Calculated properties

With GGA-PBEsol, we obtain for a neutral Mn-on-Zn antisite in MnAgZn [P4/nmm] (24-atom cell, from the pure elements) (remark: doubtful: the cells may be in different spin or electronic states, so their differences needn't come from the stated change) a formation energy E_f of 0.69 eV. Calculations on a neutral missing Co atom in copper cobaltite spinel (28-atom supercell, referenced to the pure elements) with r2SCAN+rVV10 (remark: doubtful: it includes the strain energy of another functional's geometry) yield a formation energy E_f of 3.99 eV. Calculations on a neutral O vacancy (next to 1 Si) in Cd2SnSiO6 [R3] (40-atom cell, from the pure elements) with r2SCAN+D3(BJ) yield a formation energy E_f of 4.35 eV.